Simulation summary

compound; space group; theory; result; observed
tetragonal lanthanum copper oxide (La₂CuO₂); I4/mmm, No. 139; DFT-HSE06; "elastic stiffness constant C33 94.02 GPa; elastic stiffness constant C44 4.39 GPa; νH 0.353"; -
tetragonal TiNb₂CN₂; I4/mmm, No. 139; DFT-PBEsol; "elastic stiffness constant C33 519.6 GPa; elastic stiffness constant C44 125.4 GPa; unscreened plasma energy averaged over polarisation directions 7.480 eV; ab-plane unscreened plasma frequency 8.869 eV; bare c-axis plasma frequency ωp,c 3.241 eV; ⟨ρλ⟩ (orientational average) 7.262 10⁻¹⁶ Ω m²"; -
monoclinic gadolinium calcium oxyborate (Ca₄GdO(BO₃)₃); Cm, No. 8; r²SCAN+D4; "elastic stiffness constant C33 170 GPa; elastic stiffness constant C44 28.1 GPa; elastic stiffness constant C66 53.2 GPa"; -
ScInTe2; P-3m1; DFT-r2SCAN; "elastic stiffness constant C33 61.44 GPa; elastic stiffness constant C44 19.57 GPa; νH 0.263; aggregate compressional wave velocity VP 3.286 km/s; transverse acoustic velocity vT in polycrystalline form 1.865 km/s; ΘD (elastic) 195.4 K"; -
Y3PdZn2; P4/mmm; DFT-HSE06; "elastic stiffness constant C33 101.8 GPa; elastic stiffness constant C44 36.86 GPa; νH 0.280; aggregate compressional wave velocity VP 4.332 km/s; transverse acoustic velocity vT in polycrystalline form 2.396 km/s; ΘD (elastic) 281.3 K"; -
MnRh2Cd4; P4/mmm; DFT-r2SCAN; "elastic stiffness constant C33 121.6 GPa; elastic stiffness constant C44 56.44 GPa; maximum site-projected spin moment 4.268 Bohr magnetons; νH 0.371; aggregate compressional wave velocity VP 3.960 km/s; transverse acoustic velocity vT in polycrystalline form 1.792 km/s"; -
tetragonal intermetallic ZrTiCu; P4/mmm, No. 123; DFT-HSE06; "elastic stiffness constant C33 159.9 GPa; elastic stiffness constant C44 71.88 GPa; νH 0.293; aggregate compressional wave velocity VP 5.480 km/s; transverse acoustic velocity vT in polycrystalline form 2.965 km/s; ΘD (elastic) 380.3 K"; -
hexagonal intermetallic Nb₄Ag₃; P6/mmm, No. 191; DFT-PBEsol; "elastic stiffness constant C33 304.7 GPa; elastic stiffness constant C44 53.97 GPa; νH 0.334; aggregate compressional wave velocity VP 5.211 km/s; transverse acoustic velocity vT in polycrystalline form 2.603 km/s; ΘD (elastic) 336.4 K"; -
trigonal barium cadmium oxide (BaCdO₂); P3₁21, No. 152; BEEF-vdW; "elastic stiffness constant C33 85.68 GPa; elastic stiffness constant C44 15.86 GPa; νH 0.375; aggregate compressional wave velocity VP 3.921 km/s; transverse acoustic velocity vT in polycrystalline form 1.756 km/s; ΘD (elastic) 214.8 K"; -
hcp hafnium; -; PBE0; "elastic stiffness constant C33 236 GPa; elastic stiffness constant C44 79.5 GPa; elastic stiffness constant C66 75.0 GPa"; C33 197 GPa (hexagonal, single crystal, 298 K), C44 57.9 GPa (hcp, single crystal, 173 K, contains 4.1 mass% Zr), C66 52 GPa (hcp, single crystal, 298 K, contains 4.1 mass% Zr)
rhombohedral intermetallic Y₄Ga₂Al; R-3m, No. 166; DFT-PBEsol; "elastic stiffness constant C33 107.5 GPa; elastic stiffness constant C44 25.33 GPa; νH 0.342; aggregate compressional wave velocity VP 4.117 km/s; transverse acoustic velocity vT in polycrystalline form 2.018 km/s; ΘD (elastic) 232.4 K"; -